| Crystal | Space group | Method | Magnetic moment [μB per formula unit] |
|---|---|---|---|
| intermetallic V3Cr8Al | P3m1 | r2SCAN | 0.00 |
| Hg3As2O6 | P312 | r2SCAN | 0.00 |